Calculated properties

compound & symmetry & functional & result \\
\hline
Sc$_5$PBi$_2$As$_2$ & Imm2, No. 44 & GGA-PBEsol & unit cell volume 439.6 Å³; number of formula units Z 2; volume per atom 21.98 Å³ \\
Ni$_7$PtSn$_8$ & P$\bar{3}$m1, No. 164 & vdW-DF & unit cell volume (Z = 1) 302.8 Å³ \\
ordered W$_{0.5}$Mo$_{0.5}$Ge$_{0.5}$Si$_{1.5}$ & Amm2, No. 38 & SevenNet-0 (machine-learned potential) & unit cell volume (12 atoms) 169.3 Å³ \\
B$_2$NP & Pmm2, No. 25 & PBE+D3(BJ) & unit cell volume 95.85 Å³; number of formula units Z 2 \\